Calculated properties

## MnSr₂TeO₆ (space group I4/m, No. 87)
r²SCAN+U results
hole effective mass mh* in the (001) plane: 0.76 mₑ

## C₁₁H₅N₃O₄ (space group P1̄, No. 2)
r²SCAN+rVV10 results
mh* (18° from c): 5.0 mₑ
mh* (14° from b): 13 mₑ

## Zn₂Cu₁₀Sb₄S₁₃ (space group I4̄2m, No. 121)
DFT (r2SCAN) results
hole effective mass mh* in the (001) plane: 1.8 mₑ
hole mass parallel to the c-axis: 3.2 mₑ

## Cr₂BiRbO₈ (space group Pnna, No. 52)
DFT (r2SCAN) results
hole effective mass along b: 2.3 mₑ
hole mass along the a-axis: 3.7 mₑ
hole mass parallel to the c-axis: 8.0 mₑ

## Na2PrDyO4 (space group I-4m2)
DFT (r2SCAN) results
hole effective mass mh* in the (001) plane: 0.70 mₑ
hole mass parallel to the c-axis: 17 mₑ

## SnCrRb₂Cl₆ (space group C2/m, No. 12)
r²SCAN+U+rVV10 results
hole mass 25° off the ab-plane normal: 0.88 mₑ
hole effective mass along b: 2.4 mₑ
hole effective mass at 5° from [101̄]: 7.1 mₑ

## RhFeTeO₆ (space group P4₂nm, No. 102)
r²SCAN+U results
hole effective mass mh* in the (001) plane: 7.9 mₑ
hole mass parallel to the c-axis: 15 mₑ

## Cu6OF11 (space group P1)
DFT (r2SCAN) results
hole effective mass at 22° from [110]: 3.3 mₑ
hole effective mass at 2° from [11̄0]: 8.0 mₑ

## InScTeO₆ (space group P312, No. 149)
DFT (r2SCAN) results
hole effective mass mh* in the (001) plane: 14 mₑ
hole mass parallel to the c-axis: 2.1 mₑ

## NH4CsBr2 (space group I41/amd)
DFT (r2SCAN) results
hole effective mass mh* in the (001) plane: 1.7 mₑ
hole mass parallel to the c-axis: 42 mₑ

## CaPb2Br6 (space group R-3m)
r²SCAN+rVV10 results
hole effective mass mh* in the (001) plane: 2.4 mₑ
hole mass parallel to the c-axis: 3.6 mₑ

## WInMnO₆ (space group P4₂nm, No. 102)
r²SCAN+U results
hole effective mass mh* in the (001) plane: 1.6 mₑ
hole mass parallel to the c-axis: 1.8 mₑ